According to r2SCAN, triclinic Ca4HfN4 (space group P-1, no. 2) has an atomic volume of 17 Å^3/atom.
At the r2SCAN level, rhombohedral Al2AsP (space group R3m, no. 160) shows an atomic volume of 22 Å^3/atom.
According to r2SCAN, Y2AuSe (space group Cmcm) has a D(E_F) of 0.47 per eV per atom.
At the r²SCAN+rVV10 level, rhombohedral Bi3InSe6 (space group R3m, no. 160) shows a thermal-conductivity-weighted median phonon mean free path at room temperature from r2SCAN BTE calculations of 15.5 nm, a mean κ_lat at room temperature with no phonon–isotope scattering (r2SCAN phonon BTE) of 1.01 W/(m K), a τ_4ph⁻¹/τ_tot⁻¹ for heat-carrying modes (r2SCAN-BTE, T = 300 K) of 10.5 % and a phonon thermal conductivity κ_ph in the direction where it is highest, from the Boltzmann equation with r2SCAN at room temperature of 1.29 W/(m K).
According to optB88-vdW, tetragonal CuZn2GaTe4 (space group I-42m, no. 121) (biaxially strained by +1.6% in the (100) plane, cell otherwise fixed) has a strain energy of 5.126 meV per atom and a mean in-plane normal stress in the tension-positive convention of 1.685 GPa.
At the r²SCAN+rVV10 level, C2/m In2Si2O7(010) covered by Fm-3m TaN(100), fit 2 shows a minimum interfacial distance of 2.01 Å and an interface dipole of -0.697 eV.
According to r2SCAN, tetragonal Ta2RhB2 (space group P4/mbm, no. 127) has a R at λ = 450 nm of 48 %, a R at λ = 550 nm of 49 %, a R at λ = 633 nm of 50 % and a R at λ = 650 nm of 50 %.
At the r2SCAN level, monoclinic Fe5CoNi (space group Cm, no. 8) ((100) biaxial strain, ε = -4.5%) (remark: doubtful: two programs disagree under PBEsol) shows an a-axis length of 9.708 Å and a d_max from Ni to its first coordination shell of 3.128 Å.